DFT results

AgCaInLa [F-43m]
functional: r2SCAN
ratio of absorption cross-section to particle volume for a small sphere suspended in water at wavelengths of 400 to 700 nm: 28 μm²/μm³
ratio of absorption cross-section to particle volume for a small sphere suspended in water at wavelengths of 700 to 1350 nm: 7.2 μm²/μm³

Ga$_{5}$HfZn$_{2}$ [C2/m]
functional: r2SCAN
Re ε$_{r}$ at 633 nm wavelength: -6.7
dielectric loss factor ε″ at 633 nm wavelength: 38

TbPt2Si [Pnma]
functional: r2SCAN
zz component of the Si electric-field-gradient tensor in its principal axis system: 1.73 ×10²¹ V/m²

MnTi4Se8 [F-43m]
functional: r2SCAN
Mn 3d PDOS at E$_{F}$ (states/eV/Mn atom): 0.024
Ti 3d PDOS at E$_{F}$ (states/eV/Ti atom): 1.32
Se 4p PDOS at E$_{F}$ (states/eV/Se atom): 0.096

SnP2N4 [Cmm2]
functional: r2SCAN
shear modulus G: 70.4 GPa
E: 163 GPa
lateral contraction ratio ν: 0.16
D$_{calc}$: 4.11 g/cc
B: 79.4 GPa
universal anisotropy factor A$_{U}$: 0.25

La$_{5}$Pb$_{3}$ [P6$_{3}$/mcm], (0001) facet
functional: r²SCAN+rVV10
E$_{surf}$: 0.9 J/m2

Al$_{6}$CoCu$_{2}$Rh [P3m1], (11-20) facet, d$_{slab}$ = 8.1 Å
functional: PBEsol
vacuum work function: 4.7 eV

C$_{3}$CrSc$_{2}$ [Pbam]
functional: r2SCAN
Re ε$_{r}$ at 633 nm wavelength: 2.0
dielectric loss factor ε″ at 633 nm wavelength: 12

C$_{8}$H$_{14}$N$_{2}$O$_{2}$ [P-1]
functional: r²SCAN+rVV10
ΔE$_{hull}$: 198 meV/atom
cohesive energy E$_{c}$: 4.43 eV per atom
D$_{calc}$: 1.37 g/cc

Ag$_{5}$Au$_{2}$Pd$_{5}$ [C2/m]
functional: r2SCAN
B$_{0}$: 143 GPa

luzonite Ga3AlAs4 [P-43m]
functional: HSE06 + spin-orbit coupling
thermoelectric power of the undoped crystal at 900 K: -458 uV/K

BaSrAuGeSi2 [Fmmm]
functional: r2SCAN
formation energy per atom: -0.7 eV per atom

BaCoO$_{6}$Os [P312], point defect Co$_\text{i}^{0}$, simulation box of 27 atoms
functional: HISS
calculated widest DOS gap near the Fermi level E$_{F}$: 2.576 eV
calculated highest occupied to lowest unoccupied eigenvalue gap: 2.576 eV
total spin magnetic moment of the cell: 0.000 Bohr magnetons
largest atomic spin magnetic moment: 0.030 Bohr magnetons

PbZrO$_{3}$ (001)/tetragonal BaTiO$_{3}$ (110) junction, fit 2
functional: r²SCAN+rVV10
W$_{sep}$: 1.21 J/m2
shortest distance across the interface: 2.11 Å
interface dipole barrier: 0.663 eV

Bi$_{2}$O$_{7}$Si$_{2}$ [C2/m], (001) facet, terminated by a half layer of Bi, with 3 O beneath
functional: r2SCAN
mean in-plane tensile surface stress: 0.4 N/m

Ge$_{2}$Sb$_{2}$Se$_{5}$ [P-3m1]
functional: HSE06 + spin-orbit coupling
conductivity-to-relaxation-time ratio (undoped, a direction, 300 K): 0.00049 ×10¹⁸ per Ω m s
conductivity-to-relaxation-time ratio (undoped, a direction, 600 K): 0.065 ×10¹⁸ per Ω m s
conductivity-to-relaxation-time ratio (undoped, a direction, 900 K): 0.49 ×10¹⁸ per Ω m s
relaxation-time-normalized electrical conductivity of the undoped crystal parallel to the c axis at room temperature: 0.00017 ×10¹⁸ per Ω m s
relaxation-time-normalized electrical conductivity of the undoped crystal parallel to the c axis at 600 K: 0.020 ×10¹⁸ per Ω m s
relaxation-time-normalized electrical conductivity of the undoped crystal parallel to the c axis at 900 K: 0.18 ×10¹⁸ per Ω m s

AuCsKPb$_{3}$RbSn [Pmn2$_{1}$], (102) facet
functional: r²SCAN+rVV10
remark: may be polar
E$_{surf}$: 0.3 J/m2

FeMn [P6mm]
functional: r2SCAN
magnetization M: 3.2 μB per atom

MgCdO2 [R3m]
functional: r2SCAN
calculated minimum vertical gap between the valence and conduction bands: 1.22 eV

Sc$_{2}$Si$_{3}$Zn$_{6}$ [P-62m]
functional: r2SCAN
imaginary part of the dielectric constant due to interband transitions at 0.5 eV: 15
imaginary part of the dielectric constant due to interband transitions at 0.75 eV: 27
imaginary part of the dielectric constant due to interband transitions at 1 eV: 24
imaginary part of the dielectric constant due to interband transitions at 1.25 eV: 28
imaginary part of the dielectric constant due to interband transitions at 1.5 eV: 32
imaginary part of the dielectric constant due to interband transitions at 2 eV: 31

Ba3In2Bi4 [C2/m]
functional: PET-OMAD-S (machine-learned potential)
V/N: 37 Å^3/atom

Na2SrI2Br2 [C2/m]
functional: r²SCAN+rVV10
calculated minimum vertical gap between the valence and conduction bands: 3.86 eV
calculated electronic band gap E$_{g}$ with SOC included: 3.61 eV

IrSb [P6$_{3}$/mmc], (11-20) facet, d$_{slab}$ = 10.0 Å
functional: r2SCAN
vacuum work function: 5.0 eV

Ba$_{2}$CsF$_{11}$Fe$_{2}$ [I4/mmm]
functional: HSE06
calculated minimum vertical gap between the valence and conduction bands: 5.15 eV